First-principles data

Calculations on Y₅Co₂Al (I4/mcm, no. 140) with DFT-r2SCAN yield a shear modulus of 23.7 GPa, a Young's modulus of 62.4 GPa, a Poisson ratio of 0.32, a density of 4.96 g/cm³, a hydrostatic bulk modulus of 56.6 GPa and a universal anisotropy index of 1.3.
With DFT-r2SCAN, we obtain for V₂Ni₃Ge (P6₃/mmc, no. 194) a shear modulus of 103 GPa, a Young's modulus of 263 GPa, a Poisson ratio of 0.28, a density of 8.01 g/cm³, a hydrostatic bulk modulus of 199 GPa and a universal anisotropy index of 0.10.
With DFT-r2SCAN, we obtain for CeIr₂B₂C (I4/mmm, no. 139) a shear modulus of 79.4 GPa, a Young's modulus of 214 GPa, a Poisson ratio of 0.35, a density of 12.2 g/cm³, a hydrostatic bulk modulus of 238 GPa and a universal anisotropy index of 1.1.
Calculations on C14 Laves phase NbFe2 (P63/mmc) with DFT-r2SCAN yield a shear modulus of 94 GPa and a Young's modulus of 238 GPa.
With DFT-r2SCAN, we obtain for LaBi2O4Se (P4/mmm) a shear modulus of 27.2 GPa, a Young's modulus of 70.8 GPa, a Poisson ratio of 0.30, a density of 7.90 g/cm³, a hydrostatic bulk modulus of 52.5 GPa and a universal anisotropy index of 3.4.
With DFT-r2SCAN, we obtain for Ba4TaV3O12 (Immm) a shear modulus of 112 GPa and a Young's modulus of 272 GPa.
With DFT-r2SCAN, we obtain for Y₁₂Ni₆Sn (Im3̄, no. 204) a shear modulus of 28.5 GPa, a Young's modulus of 73.9 GPa, a Poisson ratio of 0.30, a density of 5.54 g/cm³, a hydrostatic bulk modulus of 60.5 GPa and a universal anisotropy index of 0.02.
Calculations on afwillite (Ca₃Si₂O₆(OH)₂·2H₂O) with r²SCAN+rVV10 yield a shear modulus of 38 GPa and a Young's modulus of 98 GPa.
With DFT-r2SCAN, we obtain for TmWO₄Br (P1̄, no. 2) a shear modulus of 28.0 GPa, a Young's modulus of 73.3 GPa, a Poisson ratio of 0.31, a density of 6.79 g/cm³, a hydrostatic bulk modulus of 63.3 GPa and a universal anisotropy index of 1.1.
Calculations on RhIr₄Al₅ (P4/mmm, no. 123) with DFT-r2SCAN yield a shear modulus of 130 GPa, a Young's modulus of 332 GPa, a Poisson ratio of 0.27, a density of 12.5 g/cm³, a hydrostatic bulk modulus of 245 GPa and a universal anisotropy index of 0.03.
With r²SCAN+U, we obtain for Mo2O3 (Pbcn) a shear modulus of 71 GPa and a Young's modulus of 191 GPa.
With DFT-r2SCAN, we obtain for SrMgAu₂ (R3̄m, no. 166) a shear modulus of 23.4 GPa, a Young's modulus of 61.0 GPa, a Poisson ratio of 0.30, a density of 8.47 g/cm³, a hydrostatic bulk modulus of 49.1 GPa and a universal anisotropy index of 0.28.